Computed values

DFT-PBE predicts that MnFePd6 (P4/mmm) has a cell volume V of 118.8 Å³ and a number of formula units Z of 1.
DFT-HSE06 predicts that AuKRbAs (P21/m) has a volume of the conventional unit cell of 254.8 Å³ and a number of formula units Z of 2.
DFT-r2SCAN gives Y2AsSe (Pmmn) a volume of the unit cell (8 atoms) of 194.7 Å³.
DFT-PBEsol predicts that In3AlPAs3 (R3m) has a unit cell volume (hexagonal axes) of 625.7 Å³ and a number of formula units Z of 3.